[DFT (PBEsol)] CdSi₂ (P-3m1): cell volume (Z = 1) = 57.61 Å³
[HSE06+D3(BJ)] InAlTeS2 (Cm): cell volume = 498.5 Å³, number of formula units Z = 4
[DFT (LDA)] Ag₂S₃ (Immm): cell volume = 183.4 Å³, number of formula units Z = 2
[DFT (r2SCAN)] PdNi₂Zn (P4/mmm): cell volume (4 atoms) = 49.13 Å³